Simulation summary

Within PBEsol, SnV2 (I4/mmm, no. 139) is found to have a density of states within about 0.2 eV of the Fermi energy of 0.674 states/eV per atom and an average Fermi velocity of 3.270 10⁵ m/s.

AlGaCuPt (F-43m, no. 216) was studied in HSEsol+SOC, where its density of states within about 0.2 eV of the Fermi energy equals 0.184 states/eV per atom and its average Fermi velocity equals 12.93 10⁵ m/s.

WHfSe4 (P2/m, no. 10) was studied in rVV10, where its density of states within about 0.2 eV of the Fermi energy equals 0.567 states/eV per atom.

HgSn2SeTe2 (Imm2, no. 44) was studied in r²SCAN+SOC, where its density of states within about 0.2 eV of the Fermi energy equals 0.394 states/eV per atom.

Within HSE06, ordered Si0.5Ge0.125Sn0.375 (R3m, no. 160) ((0001) in-plane biaxial strain of -1%) is found to have a density of states within about 0.2 eV of the Fermi energy of 0.131 states/eV per atom, a strain energy of 2.294 meV per atom and a mean in-plane stress (negative in compression) of -1.328 GPa.

Within PBEsol, CrB-type niobium monoboride (Cmcm, no. 63) ((010) in-plane biaxial strain of +2%) is found to have a density of states within about 0.2 eV of the Fermi energy of 0.234 states/eV per atom, an average Fermi velocity of 5.676 10⁵ m/s, a strain energy of 16.99 meV per atom and a mean in-plane stress (negative in compression) of 11.95 GPa.

Within rev-vdW-DF2, SnInPd (F-43m, no. 216) is found to have a density of states within about 0.2 eV of the Fermi energy of 0.375 states/eV per atom, an average Fermi velocity of 10.34 10⁵ m/s, a G_VRH of 25.65 GPa, a polycrystalline Young's modulus (Hill) of 69.57 GPa, an elastic stiffness constant C11 of 114.2 GPa and an elastic stiffness constant C12 of 63.83 GPa.

Within HSE06, SrNi2Si2N (I4/mmm) (+3% uniaxial strain along [100]) is found to have a density of states within about 0.2 eV of the Fermi energy of 0.238 states/eV per atom, a strain energy of 3.811 meV per atom and a longitudinal stress in uniaxial tension (+) or compression (−) of 3.056 GPa.

Within r²SCAN+rVV10, TiMo2Se6 (C2/m, no. 12) (lattice fixed to that of Zr2TiSe6) is found to have a density of states within about 0.2 eV of the Fermi energy of 0.412 states/eV per atom.

Within optB86b-vdW, ordered Ta0.5Nb0.5 (P21/m, no. 11) is found to have a density of states within about 0.2 eV of the Fermi energy of 1.405 states/eV per atom and an average Fermi velocity of 4.125 10⁵ m/s.

Within LDA, NbRuCoAl (F-43m) is found to have a density of states within about 0.2 eV of the Fermi energy of 0.823 states/eV per atom, an average Fermi velocity of 2.444 10⁵ m/s, a spin polarisation of the electronic states near the Fermi level of 26.40 % and a maximum spin magnetic moment on a single atom of 0.541 Bohr magnetons.

Within r²SCAN+rVV10, SnPb2CGe2 (I-4m2) is found to have a density of states within about 0.2 eV of the Fermi energy of 0.229 states/eV per atom.

Within LDA, ThCr2Si2-type Co2SrSi2 ((001) in-plane biaxial strain of +1%) is found to have a density of states within about 0.2 eV of the Fermi energy of 0.541 states/eV per atom, a strain energy of 2.154 meV per atom and a mean in-plane stress (negative in compression) of 2.015 GPa.

YFO (YFeO3) (R-3c, no. 167) (lattice fixed to that of LaFeO3) was studied in PBEsol, where its density of states within about 0.2 eV of the Fermi energy equals 0.676 states/eV per atom, its spin polarisation of the electronic states near the Fermi level equals -65.68 % and its maximum spin magnetic moment on a single atom equals 2.612 Bohr magnetons.

Within r²SCAN, Zn2Ir2La (I4/mmm, no. 139) (+1.8% [100]/[001] shear strain) is found to have a density of states within about 0.2 eV of the Fermi energy of 0.407 states/eV per atom, a strain energy of 0.397 meV per atom and a shearing stress (τ) of 0.379 GPa.

CdAg6Ge (P4/mmm, no. 123) was studied in r²SCAN+SOC, where its density of states within about 0.2 eV of the Fermi energy equals 0.281 states/eV per atom.